Calculated properties

compound  space group  theory  result
Ir-Sn compound IrSn2  Fm-3m  HSE  conventional cell volume 253.1 Å³; number of atoms in the cell 12
BFCl2  Cmcm  r2SCAN+D3(BJ)  unit cell volume 353.7 Å³; number of atoms in the cell 16
hafnium tungsten cobalt germanide Hf3WCo2Ge3  Amm2  HSE12s+SOC  unit cell volume 291.9 Å³; number of atoms in the cell 18
Ba-Ir-Cu-In compound Ba2IrCuIn4  Amm2  PET-MAD-S 1.6 (machine-learned potential)  volume of the unit cell 424.0 Å³; number of formula units Z 2
hafnium zirconium selenide HfZr3Se8  C2/m  LDA  cell volume 507.9 Å³; number of formula units Z 2
titanium niobium silicide Ti2NbSi  P4/mmm  r²SCAN  cell volume V (4 atoms) 62.80 Å³
KHgBi  P63/mmc  r2SCAN+rVV10  conventional cell volume (Z = 2) 213.4 Å³
Li4Lu2HfPt9Be38  Imm2  r²SCAN  unit-cell volume (108 atoms) 1083 Å³
Ge2TeSe  R3m  r²SCAN  unit cell volume (hexagonal axes) 328.7 Å³; number of formula units Z 3; volume per atom 27.39 Å³
calcium iridium indium nitride Ca2IrInN  P4/mmm  GGA-PBEsol  volume of the conventional unit cell 96.85 Å³; number of atoms in the cell 5; volume per atom 19.37 Å³
V-Ni-Cu compound VNiCu  Imm2  GGA-PBE  cell volume 71.22 Å³; number of atoms in the cell 6; volume per atom 11.87 Å³
LaMnSiN3  Cm  r²SCAN  volume of the conventional unit cell (24 atoms) 317.3 Å³
Rb3OsH7  Fmm2  r²SCAN  volume of the conventional unit cell (44 atoms) 678.9 Å³
Y2Pt2Te  P-6m2  LDA  unit cell volume (5 atoms) 121.8 Å³
IrCu3Al5  Imm2  PET-OMat-S (machine-learned potential)  unit-cell volume 267.0 Å³; number of atoms in the cell 18
PbBr2 (plumbous bromide)  P42/mnm  PET-OMAD-S (machine-learned potential)  cell volume V 224.8 Å³; number of formula units Z 2
indium gallium nitride InGa5N6  R3  HSE  unit cell volume (hexagonal axes) 431.6 Å³; number of atoms in the cell 36
barium zinc germanide Ba3Zn2Ge3  Cmcm  r²SCAN  conventional cell volume (Z = 4) 872.3 Å³
potassium magnesium bromide K2MgBr4  I4/mmm  r²SCAN  unit cell volume (14 atoms) 455.0 Å³; volume per atom 32.50 Å³
La2SbTe3  P-4m2  r2SCAN+rVV10  conventional cell volume (Z = 1) 188.5 Å³
NiGe2 (nickel digermanide)  C2/m  PET-OMat-S (machine-learned potential)  conventional cell volume 186.2 Å³; number of formula units Z 4; volume per atom 15.51 Å³
potassium cadmium cobalt bromide KCdCo2Br8  P1  r2SCAN+U+rVV10  volume of the conventional unit cell 356.0 Å³; number of atoms in the cell 12; volume per atom 29.67 Å³
Lu-Pt-Sn compound LuPtSn2  P4/mmm  GGA-PBE  cell volume 87.88 Å³; number of atoms in the cell 4
Ca-Mg-Al compound Ca3Mg2Al4  C2/m  r²SCAN  conventional cell volume 434.9 Å³; number of formula units Z 2
KRbAu2  P4/mmm  LDA  unit cell volume 112.9 Å³; number of atoms in the cell 4
lutetium magnesium titanium oxide Lu2MgTiO6  Ibca  r2SCANh  conventional cell volume (Z = 8) 968.0 Å³
Ti-V-Sn compound Ti2VSn  P4/mmm  optB86b-vdW  volume of the conventional unit cell 67.06 Å³; number of atoms in the cell 4; volume per atom 16.76 Å³
AlIn3SbP3  R3m  PBE+D3  volume of the unit cell (hexagonal axes) 642.2 Å³; number of formula units Z 3; volume per atom 26.76 Å³
Ti3HfCN3  P4mm  GFN1-xTB (tight binding)  cell volume V (8 atoms) 77.61 Å³
Ba4LiAg3P4  Imm2  HSE  conventional cell volume (24 atoms) 623.5 Å³; volume per atom 25.98 Å³
zirconium selenide Zr5Se4  I4/m  r2SCAN+SOC  unit cell volume (18 atoms) 400.1 Å³
Cs2AuAsF6  Fm-3m  GGA-PBEsol  unit cell volume 739.4 Å³; number of formula units Z 4; volume per atom 18.48 Å³